DFT results

r2SCAN+rVV10 predicts that Cs4Y3NpS8 [R-3m] has a volume of 29 Å³/atom. HSE12s gives Li2MgZnAs2 [P-4m2] a volume of 19 Å³/atom. SCAN+rVV10 predicts that MgSc2Ir [P4/mmm] has a volume of 20 Å³/atom. r2SCAN gives Ca2RhTiO6 [P21/c] a volume of 11 Å³/atom. r2SCAN+SOC predicts that TiW [I4/mmm] has a volume of 16 Å³/atom. r2SCAN gives ZrTiVN3 [P312] a volume of 11 Å³/atom. r2SCAN gives YSc2AgN [P4/mmm] a volume of 19 Å³/atom. MS1 predicts that In2AlPAs2 [P3m1] (P = 6 GPa) has a volume of 24 Å³/atom. MACE-MPA-0 (machine-learned potential) predicts that AgAu2Pb [Cmc21] (under biaxial strain of -1.5% in the (100) plane) has a volume of 22 Å³/atom. r2SCAN predicts that CaZn4SeTe4 [Imm2] has a volume of 30 Å³/atom. r2SCAN predicts that Sr2FeCuO4 [C2/m] (P = 3 GPa) has a volume of 14 Å³/atom. r2SCAN+U predicts that LaCoF7 [P21/c] has a volume of 14 Å³/atom.